Computed values

1. Au$_3$SnP$_7$ (P2$_1$/m, monoclinic), Se dopant on a P site (Se$_\text{P}$), Wyck. 4f, x/a = 0.28, y/b = 0.09, z/c = 0.2: r²SCAN with HSE06 band edges transition level ε(+/0) measured from the VBM 0.46 eV, donor ionization energy (+/0) 0.01 eV
2. β-Ga$_2$O$_3$ (C2/m, monoclinic), C–Cl complex (C$_\text{O}$–Cl$_\text{O}$): PBE0 (remark: C_O–Cl_O(+5) may not be converged; the host may rearrange around C_O–Cl_O(+5)) transition level ε(5+/+) measured from the VBM 2.38 eV
3. Mg$_3$Te$_2$Se (Cc, monoclinic), Se vacancy (V$_\text{Se}$): DD-RSH-CAM transition level ε(2+/0) measured from the VBM 2.04 eV, transition level ε(2+/0) measured down from the CBM 1.89 eV, acceptor ionization energy (0/-) 3.40 eV, transition level ε(0/-) measured down from the CBM 0.53 eV, transition level ε(-/2-) measured from the VBM 3.88 eV, transition level ε(-/2-) measured down from the CBM 0.05 eV
4. Rb$_2$SbB$_3$O$_8$ (P2$_1$/c, monoclinic), Rb vacancy (V$_\text{Rb}$), 4e (0.25, 0.1, 0.02): HSE06 (remark: further charges may be stable) acceptor ionization energy (0/-) 0.91 eV, transition level ε(0/-) measured down from the CBM 4.76 eV
5. HfZrO$_4$ (Pc, monoclinic), Mg–Ti complex (Mg$_\text{Hf}$–Ti$_\text{Hf}$), ordered alloy structure: PBE0 (remark: the host may rearrange around Mg_Hf–Ti_Hf(+1)) transition level ε(+/0) measured from the VBM 1.16 eV
6. Sc$_2$S$_3$ (P$\bar{1}$, triclinic), Li interstitial (Li$_\text{i}$): HSE06 transition level ε(+/0) measured from the VBM 2.19 eV, donor ionization energy (+/0) 0.04 eV
7. TiSiO$_4$ (F$\bar{4}$3m, cubic), Co dopant on a Ti site (Co$_\text{Ti}$): r²SCAN with HSE06 band edges acceptor ionization energy (0/-) 3.01 eV, transition level ε(0/-) measured down from the CBM 2.85 eV, transition level ε(-/2-) measured from the VBM 5.13 eV, transition level ε(-/2-) measured down from the CBM 0.72 eV
8. MgCdO2 (R-3m), Li on Mg's site: r²SCAN with HSE06 band edges acceptor ionization energy (0/-) 0.70 eV, transition level ε(0/-) measured down from the CBM 2.23 eV
9. zircon-type HfSiO$_4$, N–P complex (N$_\text{O}$–P$_\text{Si}$): r²SCAN (remark: N_O–P_Si(-4) has rearranged away from the named sites; some electrons of N_O–P_Si(-4) may be the host's own) transition level ε(2-/4-) measured from the VBM 6.00 eV
10. AgCuIn$_2$S$_4$ (I$\bar{4}$2m, tetragonal), In-on-Cu antisite (In$_\text{Cu}$): HSE06 (remark: further charges may be stable) transition level ε(2+/+) measured from the VBM 1.02 eV, transition level ε(2+/+) measured down from the CBM 0.06 eV, transition level ε(+/0) measured from the VBM 1.07 eV, donor ionization energy (+/0) 0.01 eV
11. stannite Cu2ZnSiS4 (I-42m), Al on Zn's site: HSE06 transition level ε(+/0) measured from the VBM 2.33 eV, donor ionization energy (+/0) 0.21 eV, acceptor ionization energy (0/-) 2.48 eV, transition level ε(0/-) measured down from the CBM 0.06 eV
12. GaAlSb$_2$ (P$\bar{4}$m2, tetragonal), Al vacancy (V$_\text{Al}$): r²SCAN+rVV10 with HSE06 band edges transition level ε(-/2-) measured from the VBM 0.34 eV, transition level ε(-/2-) measured down from the CBM 0.76 eV, transition level ε(2-/3-) measured from the VBM 0.64 eV, transition level ε(2-/3-) measured down from the CBM 0.46 eV
13. Sr$_3$Al$_2$P$_4$ (C2/c, monoclinic), P-on-Al antisite (P$_\text{Al}$): DD-RSH-CAM (remark: further charges may be stable) transition level ε(2+/0) measured from the VBM 0.93 eV, transition level ε(2+/0) measured down from the CBM 1.24 eV, transition level ε(0/2-) measured from the VBM 1.76 eV, transition level ε(0/2-) measured down from the CBM 0.42 eV
14. Tl$_2$HfSe$_3$ (P2$_1$/m, monoclinic), Tl vacancy (V$_\text{Tl}$), 2e (0.06, 0.25, 0.16): r²SCAN+rVV10 with HSE06 band edges acceptor ionization energy (0/-) 0.01 eV
15. CuAu-type InGaP$_2$, P interstitial (P$_\text{i}$): HSE06 transition level ε(+/0) measured from the VBM 1.01 eV, donor ionization energy (+/0) 0.76 eV, acceptor ionization energy (0/-) 1.20 eV, transition level ε(0/-) measured down from the CBM 0.56 eV
16. Y$_2$Se$_3$ (Fddd, orthorhombic), F dopant on a Se site (F$_\text{Se}$), 32h site at (0.12, 0.37, 0.21): r²SCAN+rVV10 with HSE06 band edges transition level ε(+/0) measured from the VBM 2.05 eV, donor ionization energy (+/0) 0.03 eV
17. monoclinic ZrO$_2$, Hf–La complex (Hf$_\text{Zr}$–La$_\text{Zr}$): PBE0 acceptor ionization energy (0/-) 1.14 eV
18. CdSc$_2$Se$_4$ (Fd$\bar{3}$m, cubic), Cd-on-Se antisite (Cd$_\text{Se}$): DD-RSH-CAM transition level ε(2+/+) measured from the VBM 1.65 eV, transition level ε(2+/+) measured down from the CBM 0.06 eV, transition level ε(+/0) measured from the VBM 1.69 eV, donor ionization energy (+/0) 0.01 eV
19. Ba2NH (R-3m), Ba vacancy: HSE06 (remark: further charges may be stable) transition level ε(4+/0) measured from the VBM 0.71 eV, transition level ε(4+/0) measured down from the CBM 1.27 eV, transition level ε(0/2-) measured from the VBM 1.66 eV, transition level ε(0/2-) measured down from the CBM 0.32 eV
20. In$_7$AlP$_8$ (F$\bar{4}$3m, cubic), Mg dopant on an In site (Mg$_\text{In}$), Wyckoff site 24g, x = 0.0, y = 0.25, z = 0.25: r²SCAN+rVV10 with HSE06 band edges acceptor ionization energy (0/-) 0.06 eV, transition level ε(0/-) measured down from the CBM 1.64 eV
21. SiS$_2$ (P2$_1$/c, monoclinic), S vacancy (V$_\text{S}$), 4e (0.25, 0.14, 0.49): HSE06 transition level ε(2+/0) measured from the VBM 0.84 eV, transition level ε(2+/0) measured down from the CBM 3.24 eV, acceptor ionization energy (0/-) 3.70 eV, transition level ε(0/-) measured down from the CBM 0.38 eV
22. monoclinic HfO$_2$, S–Cu complex (S$_\text{O}$–Cu$_\text{i}$): PBE0 (remark: the host may rearrange around S_O–Cu_i(+8); S_O–Cu_i(+8) may not be converged; S_O–Cu_i(+7) may not be converged; the host may rearrange around S_O–Cu_i(+7); a level of S_O–Cu_i may be missing) transition level ε(8+/7+) measured from the VBM 0.91 eV
23. NaSi (C2/c, monoclinic), As dopant on a Si site (As$_\text{Si}$), at (0.06, 0.2, 0.69), Wyckoff 8f: r²SCAN with HSE06 band edges transition level ε(+/0) measured from the VBM 0.97 eV, donor ionization energy (+/0) 0.71 eV
24. β-SnSe (Cmcm, orthorhombic), H interstitial (H$_\text{i}$): HSE06 (remark: By its imaginary polar vibration the perfect crystal would distort at 0 K, and these numbers are for the undistorted form) transition level ε(+/0) measured from the VBM 0.48 eV, donor ionization energy (+/0) 0.00 eV
25. PdSeO3 (P21/m), interstitial O: HSE06 (remark: further charges may be stable) acceptor ionization energy (0/-) 0.50 eV, transition level ε(0/-) measured down from the CBM 2.34 eV, transition level ε(-/2-) measured from the VBM 1.96 eV, transition level ε(-/2-) measured down from the CBM 0.88 eV
26. BiZn$_2$VO$_6$ (P$\bar{1}$, triclinic), vanadium vacancy (Vac$_\text{V}$): HSE06 transition level ε(2+/+) measured from the VBM 0.49 eV, transition level ε(2+/+) measured down from the CBM 3.56 eV, transition level ε(+/0) measured from the VBM 1.99 eV, donor ionization energy (+/0) 2.05 eV, acceptor ionization energy (0/-) 2.00 eV, transition level ε(0/-) measured down from the CBM 2.04 eV
27. Y(SeO$_3$)F (P2$_1$/m, monoclinic), H interstitial (H$_\text{i}$): DD-RSH-CAM transition level ε(+/0) measured from the VBM 4.11 eV, donor ionization energy (+/0) 3.55 eV, acceptor ionization energy (0/-) 4.59 eV, transition level ε(0/-) measured down from the CBM 3.08 eV
28. MgCuAs (P4/nmm, tetragonal), Zn dopant on a Cu site (Zn$_\text{Cu}$): r²SCAN with HSE06 band edges (remark: further charges may be stable) transition level ε(+/0) measured from the VBM 0.22 eV, donor ionization energy (+/0) 0.01 eV
29. AgZn$_2$GaSe$_4$ (I$\bar{4}$2m, tetragonal), Al dopant on a Zn site (Al$_\text{Zn}$): DD-RSH-CAM transition level ε(+/0) measured from the VBM 2.36 eV, donor ionization energy (+/0) 0.02 eV
30. tetragonal SrSnO$_3$ (I4/mcm, tetragonal), Al dopant on a Sn site (Al$_\text{Sn}$): HSE06 (remark: further charges may be stable) acceptor ionization energy (0/-) 0.78 eV, transition level ε(0/-) measured down from the CBM 2.70 eV
31. Pb$_5$Zr$_2$Ti$_3$O$_{15}$ (Pmm2, orthorhombic), Ti vacancy (V$_\text{Ti}$), 2h site at (0.5, 0.31, 0.45): HSE06 (remark: further charges may be stable) transition level ε(+/0) measured from the VBM 0.48 eV, donor ionization energy (+/0) 2.88 eV, transition level ε(0/4-) measured from the VBM 0.71 eV, transition level ε(0/4-) measured down from the CBM 2.65 eV
32. amorphous ZnSnO$_3$, C dopant on an O site (C$_\text{O}$), mean across sites: HSE06 (remark: this method failed its lab check; a learned potential made the glass; only 3 of 6 sites gave a value) transition level ε(+/0) measured from the VBM 2.52 eV, donor ionization energy (+/0) 0.03 eV